Simulation summary

Within r²SCAN, the interface between Ru₂Si and 4H-SiC(0001) is found to have an areal energy density of the interface of 1.53 J/m².
NiSi2 on Si(111), with segregated Se was studied in r²SCAN, where its areal energy density of the interface equals 0.51 J/m².
the interface between MoB and AlAs(001) was studied in r²SCAN, where its areal energy density of the interface equals 2.07 J/m².
Within r²SCAN, NiGa on CdSe(10-10) is found to have an areal energy density of the interface of 0.96 J/m².
Within r²SCAN, the interface between Ta and AlAs(001) is found to have an areal energy density of the interface of 0.919 J/m².
Within r²SCAN, ErSi on BP(001) is found to have an areal energy density of the interface of 0.712 J/m².
Within r²SCAN, the interface between YSn₃ and AlN(0001̄) is found to have an areal energy density of the interface of 0.95 J/m².
Within r²SCAN, the interface between NbPd₃ and AlGaN₂(0001̄) is found to have an areal energy density of the interface of 1.47 J/m².
Within r²SCAN, the interface between TiCu and Ge(110) is found to have an areal energy density of the interface of -0.33 J/m².
the interface between Rh₃Se₈ and AlAs(001) was studied in r²SCAN, where its areal energy density of the interface equals -0.14 J/m².
Within r²SCAN, the interface between Pt₂Ge and InAs(001) is found to have an areal energy density of the interface of 0.449 J/m².
Within r²SCAN, the interface between IrSi and GaSb(110) is found to have an areal energy density of the interface of 1.01 J/m².
VGe2 on β-Ga2O3(001) was studied in r²SCAN, where its areal energy density of the interface equals 0.85 J/m².
ScRu on SiGe(001) was studied in r²SCAN, where its areal energy density of the interface equals -0.43 J/m².
the interface between Pd₂B and Si(001) was studied in r²SCAN, where its areal energy density of the interface equals 0.04 J/m².
Within r²SCAN, the interface between La₂Sn₅ and GaAs(001) is found to have an areal energy density of the interface of 0.30 J/m².